Compound & Space group & Functional & Unit cell volume [Å³] & Number of formula units Z \\
\hline
YSc3In4 & I4/mmm & r2SCAN & 373.5 & 2 \\
monoclinic LuTaO$_{4}$ & Pc & PBEsol & 144.5 & 2 \\